According to MACE-MPA-0 (machine-learned potential), Ti3Cu4Si2 (#189) has a cell volume per atom of 13.9 Å³ per atom.